{"compound": "Pb3CdS4", "space_group": "#221", "method": "rev-vdW-DF2", "remark": "doubtful: the cell and its end members may not have kept one structure", "alloy formation enthalpy from the Fm-3m parent compounds PbS and CdS [meV atom⁻¹]": 47.40}